Computed values

Within revTPSS, Sc2In2AlN5 (#166) is found to have a calculated direct band gap of 1.816 eV.
Within r²SCAN, EuHPO4 (#14) is found to have a calculated energy band gap of 0.78 eV.
Ca2RuH6 (#225) was studied in r²SCAN, where its vibrational free energy F_vib at T = 50 K equals 145 meV/atom, its vibrational free energy F_vib at T = 100 K equals 144 meV/atom, its vibrational free energy F_vib at T = 200 K equals 138 meV/atom, its vibrational free energy F_vib at T = 298 K equals 128 meV/atom, its vibrational free energy F_vib at T = 600 K equals 73 meV/atom and its vibrational free energy F_vib at T = 1000 K equals -44 meV/atom.
Within PET-MAD-S 1.6 (machine-learned potential), Fr2LuAgI6 (Fm-3m) is found to have an E_form of -1.53 eV atom⁻¹.
Within EAM (force field), Ni5Ag (#123) is found to have a lowest zone-center optical phonon frequency (negative if imaginary) of 70.95 cm-1.
Sc3NiAl3Sn2 (P-62m) was studied in r²SCAN, where its zz component of the Sn electric-field-gradient tensor in its principal axis system equals -11.3 ×10²¹ V/m² and its (V_xx − V_yy)/V_zz at the Sn site equals 0.00.
W vacancy in La2WO6 (Pmn21) (site 2a at 0 0.25 0.52) was studied in r2SCAN with HSE06 band edges, where its (-2/-4) transition level above the valence band equals 2.20 eV, its (-2/-4) transition level below the conduction band equals 2.14 eV, its (-4/-6) transition level above the valence band equals 2.89 eV and its (-4/-6) transition level below the conduction band equals 1.45 eV.
NiPtSi (Pnma) was studied in r²SCAN, where its real dielectric function ε_1(633 nm) equals -8.8 and its imaginary part of the dielectric function at 633 nm equals 15.
Sc6RuGa2 (P-62m) was studied in r²SCAN, where its V/N equals 20.7 Å³/atom.
The (100) face of CaPd2GaGe (#129) (8.3 Å thin film) was studied in r²SCAN, where its work function Φ equals 3.83 eV.
ScSnTaO6 (P42nm) was studied in r²SCAN, where its energy above the convex hull equals 36 meV/atom, its cohesive energy equals 6.50 eV atom⁻¹, its crystal density equals 6.80 g/cm^3 and its formation energy E_f calculated with spin–orbit coupling (SOC) equals -2.903 eV atom⁻¹.
LuIn2Sn (P4/mmm) was studied in r²SCAN, where its calculated band gap in the presence of spin-orbit coupling equals 0.00 eV.